| Compound | Method | Valence band offset (AlN less GaN) [eV] | Conduction band offset (AlN less GaN) [eV] |
|---|---|---|---|
| junction between the AlN layer and the underlying (0001)-oriented GaN | HSE06 hybrid DFT | -0.48 | 1.39 |